Simulation summary

Ca2CuO6U (P2/m, monoclinic)
functional: r²SCAN+U
total spin moment: 0.00 μB per formula unit

CInZr2 MAX phase
functional: DFT (PBE)
total spin moment: 0.00 μB per formula unit

GaLuO3 (P63cm, hexagonal)
functional: r²SCAN+rVV10
total spin moment: 0.00 μB per formula unit

Fe6Ni4PdPt3 (P1, triclinic)
functional: HSE06 hybrid DFT
remark: another spin order may be lower
total spin moment: 23.98 μB per formula unit

AlIn4N5 (P21, monoclinic)
functional: r2SCAN meta-GGA
total spin moment: 0.00 μB per formula unit

Hf6N2O (P-31m, trigonal)
functional: r2SCAN meta-GGA
total spin moment: 0.00 μB per formula unit

Au2Ba3H8 (I4/mmm, tetragonal)
functional: r2SCAN meta-GGA
total spin moment: 0.00 μB per formula unit

As4S5 (P21/m)
functional: HSE06+D3
total spin moment: 0.00 μB per formula unit

B19 IrW
functional: r2SCAN meta-GGA
total spin moment: 0.00 μB per formula unit

F2FeNaO6P2 (P21/c, monoclinic)
functional: r²SCAN+U
total spin moment: 0.00 μB per formula unit

Bi2CoNiO6 (P21/c, monoclinic)
functional: r2SCAN meta-GGA
total spin moment: 1.25 μB per formula unit

CoCsLiS2 (P21/c, monoclinic)
functional: r2SCAN meta-GGA
total spin moment: 0.00 μB per formula unit

I6KSbSn (P312, trigonal)
functional: r²SCAN+rVV10
total spin moment: 0.00 μB per formula unit

B9C2Cs2N7 (Amm2, orthorhombic)
functional: r2SCAN meta-GGA
total spin moment: 0.00 μB per formula unit

diniobium carbide (P-3m1, trigonal)
functional: r2SCAN meta-GGA
total spin moment: 0.00 μB per formula unit

KLiS (P63/mmc, hexagonal)
functional: r2SCAN meta-GGA
total spin moment: 0.00 μB per formula unit